Computed values

BeFeF4 (space group I41/amd)
functional: a learned potential, harmonic, on a structure that the potential relaxed and DFT didn't
upper-to-lower edge frequency ratio of the lowest phonon band gap (machine-learning potential, 1 if no gap): 1.07
E_ZP (ML potential): 67.6 meV per atom
vibrational entropy at 298 K from a machine-learning potential: 123.0 J/(mol K)

Sr3Pd2As2 (space group Immm)
functional: PBEsol, harmonic
ω_upper/ω_lower for the first phonon band gap (PBEsol, 1 if none): 1.14
zero-point vibrational energy calculated with PBEsol: 19.9 meV per atom
phonon entropy at 298 K calculated with the PBEsol functional: 316.4 J/(mol K)